Computed values

Crystal; Symmetry; Functional; Result
Cu15Al16Si4O40; Cm, #8; r2SCAN+U+rVV10; unit-cell volume (150 atoms) 1600 Å³
Tl4TiS4; P-1; r2SCAN+rVV10; unit-cell volume (45 atoms) 1124 Å³